Computed values

Formula; Symmetry; Method; Formation energy [eV/atom]
lithium scandium titanium oxide (LiScTi2O6); R3, no. 146; r2SCAN meta-GGA; -3.33